First-principles data

CdNiFe4O8 (R3m) by r²SCAN+U -> density 5.53 g/cm3, energy relative to the most stable decomposition products 45 meV atom⁻¹ [experimental value: Cd0.5Ni0.5Fe2O4 (alloy, spinel, Fd-3m): density = 5.63 g/cm³ (ceramic, 298 K, X-ray density, X-ray diffraction)]